Computed values

[r²SCAN+rVV10] WC(112̄0)/BiTaO₄(010) interface: shortest interatomic distance across the interface = 1.88 angstrom, interfacial dipole = 1.75 eV
[r²SCAN] Co₈NbHf₃ (R3m, no. 160): enthalpy of formation = -0.2 eV atom⁻¹
[r²SCAN] TiO2(B) (C2/m): dE_g/dP = 16.0 meV/GPa, computed volume deformation potential of the band gap a_V = -3.19 eV, computed V(∂E_g^dir/∂V) = -3.45 eV, inverse volume compressibility = 199 GPa; vs observed: TiO2 (rutile, P42/mnm): pressure slope of the gap 11.7 meV/GPa (298 K, direct forbidden edge), bulk modulus 210 GPa (298 K)
[r²SCAN] Zn₃Cu₃Rh₂ (Pmmm, no. 47): superconducting T_c for a Coulomb pseudopotential of 0.10 = 0.00 K, superconducting T_c for a Coulomb pseudopotential of 0.16 = 0.00 K
[r²SCAN] gallium orthotantalate (C2/m, no. 12) (remark: without LO-TO splitting): highest Γ-point phonon frequency = 942 cm-1
[HSE] wurtzite aluminium nitride (P6₃mc, no. 186), Sc–vacancy complex (Sc_Al–V_Al) (remark: Sc_Al–v_Al can rearrange into a lower defect; v_Al can rearrange into a lower defect): pairing energy for E_F at the VBM (positive means attraction) = -0.04 eV, pairing energy for E_F at midgap (positive means attraction) = 0.28 eV, pairing energy for E_F at the CBM (positive means attraction) = 0.33 eV, pairing energy for neutral pair from neutral constituents (positive means attraction) = 0.05 eV
[r²SCAN+rVV10] V(111)/Sb₂TeSe₂(0001) interface: shortest interatomic distance across the interface = 2.69 angstrom
[r²SCAN shifted to the HSE06 gap] ZrBa₄N₄ (P1̄, no. 2): long-wavelength refractive index = 2.54, electronic dielectric constant = 6.46, optical constant n at 589 nm = 2.87, double refraction at long wavelengths = 0.140, optical anisotropy Δn (589 nm) = 0.319, direct absorption onset at α = 1 μm⁻¹ = 2.07 eV